DFT results

Formula & Space group & Theory & Result \\
\hline
V$_{2}$Co$_{3}$Zn$_{2}$ & R$\bar{3}$m & r2SCAN meta-GGA & elastic constant (C11) 285 GPa; elastic constant (C12) 111 GPa; elastic constant (C13) 108 GPa; elastic constant (C33) 262 GPa; elastic constant (C44) 48.8 GPa; elastic constant (C14) 10.7 GPa \\
Na2Mn2SiSe6 & C2/m & HSE06 hybrid DFT & theoretical gap of one spin 1.85 eV \\